- Pb2CGe [#115]: PBE cell volume V 104.3 Å³, number of formula units Z 1, volume per atom 26.08 Å³
- PaUTi [P-6m2]: PBEsol unit cell volume 57.12 Å³, number of formula units Z 1
- CsPd2O3 [#166]: r2SCAN cell volume (hexagonal axes) 675.4 Å³, number of formula units Z 6, volume per atom 18.76 Å³
- BeCuAgGeSe4 [#82]: MACE-MPA-0 (machine-learned potential) volume of the unit cell 356.0 Å³, number of formula units Z 2, volume per atom 22.25 Å³
- La4SnAsTe2 [#10]: MACE-MPA-0 (machine-learned potential) unit-cell volume (Z = 1) 268.9 Å³
- CrPtSe2 [#164]: PBE unit cell volume 73.55 Å³, number of atoms in the cell 4
- BaSrNb2O7 [#36]: r2SCAN unit cell volume (Z = 4) 636.2 Å³, volume per atom 14.46 Å³
- LaZnAl2Ge [#107]: vdW-DF-C09 unit cell volume 197.5 Å³, number of formula units Z 2, volume per atom 19.75 Å³
- ICl [P21/c]: optB86b-vdW unit cell volume (Z = 8) 532.0 Å³
- Ga2Al2NSb3 [#8]: HSE12s unit cell volume (Z = 2) 368.4 Å³, volume per atom 23.03 Å³
- MgPtZnIn [#216]: HSE06 unit cell volume (16 atoms) 275.7 Å³, volume per atom 17.23 Å³
- ordered PbSe0.375Te0.625 [#10]: PET-MAD-S 1.6 (machine-learned potential) unit cell volume (16 atoms) 529.5 Å³
- CaBiUO2 [#107]: r2SCAN cell volume V (Z = 2) 206.8 Å³
- NaLuO2 [#166]: HSE06 unit cell volume (hexagonal axes, Z = 3) 158.6 Å³
- NiCuF6 [#148]: PBEsol conventional cell volume (hexagonal axes, 24 atoms) 265.3 Å³
- Mg3Nb2O8 [#12]: r2SCAN unit cell volume (Z = 2) 306.3 Å³, volume per atom 11.78 Å³